Calculated properties

Calculations on Zr3Se4 (space group P63/m) with r2SCAN yield a conventional cell volume (14 atoms) of 357.1 Å³.